Computed values

We ran WC on SrBr2 (Pnma) (remark: doubtful: it includes the strain energy of another functional's geometry) and found that its formation energy is -2.28 eV per atom. In the lab, SrBr2 (P4/n) shows a formation enthalpy of -716 kJ/mol (298 K).
When lanthanum yttrium scandium sulfide (LaY₂ScS₆) (R3, No. 146) is calculated with r2SCAN+rVV10, the formation energy is -2.33 eV per atom.
We ran DFT-HSE06 on HfMnC (P-62m) (remark: doubtful: it includes the strain energy of another functional's geometry) and found that its formation energy is 0.10 eV per atom.
We ran DFT-r2SCAN on iridium gallium silicide (IrGaSi₆) (R-3m, No. 166) and found that its formation energy is -0.14 eV per atom.
We ran DFT-PBEsol on rubidium lithium silver fluoride (RbLiAgF₆) (P-31c, No. 163) and found that its formation energy is -1.81 eV per atom.
When CaAl₃NOF₁₂ (R3m, No. 160) is calculated with r2SCAN+rVV10, the formation energy is -3.36 eV per atom.
We ran DFT-PBEsol on TiSnF6 (C2) and found that its formation energy is -2.98 eV per atom.
When barium ruthenium carbide (BaRu₂C₂) (Fddd, No. 70) is calculated with DFT-r2SCAN, the formation energy is 0.04 eV per atom.